Simulation summary

crystal  space group  theory  unit cell volume (6 atoms) [Å³]
TaSnS2Se2  P-1, triclinic  r²SCAN+D3(BJ)  142.4